According to PET-OMat-S (machine-learned potential), GeC (Cm) has a unit cell volume (12 atoms) of 173.6 Å³.
At the r²SCAN level, RbGaF3 (Fm-3m) shows a cell volume of 668.0 Å³ and a number of atoms in the cell of 40.
At the r²SCAN+rVV10 level, HfZrSi2C4 (Cm) shows a unit cell volume of 407.2 Å³ and a number of formula units Z of 4.
At the vdW-DF3-opt2 level, ZnAs2 (P21/c) shows a unit cell volume of 564.5 Å³, a number of formula units Z of 8 and a volume per atom of 23.52 Å³.
According to BEEF-vdW, ZrIrPtZn (I-4m2) has a cell volume of 131.3 Å³ and a number of formula units Z of 2.
According to SevenNet-0 (machine-learned potential), IrRh2Pt (R-3m) has a conventional cell volume (hexagonal axes) of 177.0 Å³, a number of formula units Z of 3 and a volume per atom of 14.75 Å³.
At the MACE-MPA-0 (machine-learned potential) level, CrAu4 (I4/m) shows a volume of the conventional unit cell (10 atoms) of 175.7 Å³.
According to LDA, AlGaZnO4 (R3m) has a unit cell volume (hexagonal axes) of 212.7 Å³, a number of atoms in the cell of 21 and a volume per atom of 10.13 Å³.
According to r²SCAN, ScTaN2 (P63/mmc) has a cell volume V of 85.76 Å³ and a number of formula units Z of 2.
According to rev-vdW-DF2, HgSn2Zn3O6 (P4mm) has a unit cell volume of 181.4 Å³ and a number of formula units Z of 1.
At the HSE06 level, ordered Sn0.5Si0.125Ge0.375 (R3m) shows a unit cell volume (hexagonal axes) of 682.4 Å³ and a number of atoms in the cell of 24.
According to HSE06, PdAgO2 (Pmna) has a volume of the conventional unit cell (8 atoms) of 107.3 Å³.
At the r²SCAN+rVV10 level, K2B2O3S (P1) shows a unit cell volume (Z = 1) of 144.0 Å³.
According to PBE, PbSb2O6-type SrSb2O6 has a cell volume (Z = 1) of 134.8 Å³.
At the PBE level, ScAu2MnO4 (P-3m1) shows a cell volume V of 108.0 Å³, a number of atoms in the cell of 8 and a volume per atom of 13.50 Å³.
At the PBEsol level, InGaAlN3 (Pmm2) shows a volume of the unit cell (Z = 2) of 147.5 Å³.
At the r²SCAN level, LiY2B6 (Pmma) shows a cell volume of 197.1 Å³ and a number of formula units Z of 2.
According to EAM (force field), AlNi3Pt4 (I4/mmm) has a unit cell volume (Z = 2) of 212.1 Å³.
At the r²SCAN level, Zn3ScN3 (P-3m1) shows a unit-cell volume (28 atoms) of 323.1 Å³ and a volume per atom of 11.54 Å³.
At the r²SCAN+U level, Na2NiSnF8 (Cmmm) shows a volume of the conventional unit cell of 323.0 Å³ and a number of formula units Z of 2.
At the r²SCAN+rVV10 level, Cs2TeAt6 (Fm-3m) shows a unit cell volume of 1707 Å³, a number of atoms in the cell of 36 and a volume per atom of 47.41 Å³.
According to GFN1-xTB (tight binding), Ag has a volume of the unit cell (4 atoms) of 75.65 Å³.
At the r²SCAN+rVV10 level, MgIn2As2Se2S2 (P-3m1) shows a volume of the conventional unit cell (Z = 1) of 224.4 Å³ and a volume per atom of 24.93 Å³.
According to HSEsol, Sr2LaHfO6 (C2/m) has a volume of the unit cell of 304.7 Å³ and a number of formula units Z of 2.
According to HISS, Mg7Se3Te4 (R3m) has a unit cell volume (hexagonal axes, 42 atoms) of 1270 Å³ and a volume per atom of 30.25 Å³.
According to EAM (force field), TiCo4Cu (F-43m) has a unit cell volume of 302.9 Å³ and a number of atoms in the cell of 24.
At the r²SCAN+rVV10 level, Nb2Co2InBi (I-42d) shows a unit cell volume (24 atoms) of 425.8 Å³.
According to PBEsol, ScS (P63/mmc) has a cell volume of 69.42 Å³, a number of formula units Z of 2 and a volume per atom of 17.36 Å³.
According to PBEsol, Mn2FeCoC4 (C2) has a volume of the conventional unit cell of 151.6 Å³ and a number of atoms in the cell of 16.
At the PET-OMat-S (machine-learned potential) level, zinc-blende CdS shows a cell volume V (8 atoms) of 209.2 Å³.
According to PET-MAD-S 1.6 (machine-learned potential), β-SnF2 (P212121) has a unit cell volume of 216.2 Å³, a number of atoms in the cell of 12 and a volume per atom of 18.02 Å³.
According to r²SCAN, Li2O2 (Immm) has a volume of the conventional unit cell (Z = 2) of 67.44 Å³ and a volume per atom of 8.430 Å³.